## Ru2V5Ta5 (Pmmm), superlattice period 1 + 1
DFT-PBEsol results
bulk modulus: 224 GPa